DFT results

compound & symmetry & case & functional & result \\
\hline
monoclinic Ge$_2$ICl$_3$ & Cm & gap: HSE06, wavelength: 589, thickness: 500 & r2SCAN with spin-orbit coupling, by independent particles and with the shift to HSE06's gap & spread of the onset of absorption between polarisations with spin-orbit coupling 1.60 eV; limiting solar efficiency of a film 500 nm thick with spin-orbit coupling 27.1 %; electronic permittivity by independent particles with spin-orbit coupling 4.60 \\
orthorhombic Na$_4$TiSe$_4$ & Pnma & gap: HSE06, wavelength: 589, thickness: 500 & r2SCAN with spin-orbit coupling, by independent particles and with the shift to HSE06's gap & spread of the onset of absorption between polarisations with spin-orbit coupling 0.02 eV; absorption coefficient at 589 nm with spin-orbit coupling 0.00 per μm; limiting solar efficiency of a film 500 nm thick with spin-orbit coupling 3.3 %; electronic permittivity by independent particles with spin-orbit coupling 4.76; Abbe number with spin-orbit coupling 7.9 \\